1. KSbTe2S6 (R3): r²SCAN+rVV10 EFG V$_{zz}$ (K) -0.177 ×10²¹ V/m², EFG asymmetry parameter η at the K site 0.00, K NQCC (absolute value) 0.258 MHz, highest zero-field quadrupole resonance frequency of the K nuclei 0.129 MHz, EFG V$_{zz}$ (Sb) -10.9 ×10²¹ V/m², EFG asymmetry parameter η at the Sb site 0.00
2. AlPS4 (P-1): r²SCAN+rVV10 EFG V$_{zz}$ (Al) -1.16 ×10²¹ V/m², EFG asymmetry parameter η at the Al site 0.69, Al NQCC (absolute value) 4.13 MHz, highest zero-field quadrupole resonance frequency of the Al nuclei 1.15 MHz, EFG V$_{zz}$ (P) -2.87 ×10²¹ V/m², EFG asymmetry parameter η at the P site 0.58